Calculated properties

With HSE06+D3, we obtain for RuOCl4 (space group I4) a volume of the conventional unit cell of 286.6 Å³ and a number of formula units Z of 2.
With r2SCAN, we obtain for tetragonal Tl-Bi compound Tl8Bi (space group #139) a unit-cell volume of 550.1 Å³ and a number of atoms in the cell of 18.
With PBEsol, we obtain for trigonal thallium iridium chromium oxide TlIrCrO6 (space group #149) (remark: doubtful) a cell volume of 106.4 Å³ and a number of atoms in the cell of 9.
With PBEsol, we obtain for tetragonal Sc-Zr-Ti-Co compound Sc2ZrTiCo4 (space group #123) a cell volume V of 115.0 Å³, a number of formula units Z of 1 and a volume per atom of 14.37 Å³.